DFT results

MgPoF6 [R-3] was studied in DFT (r2SCAN), where its unit cell volume (hexagonal axes) equals 355.7 Å³, its number of atoms in the cell equals 24 and its volume per atom equals 14.82 Å³.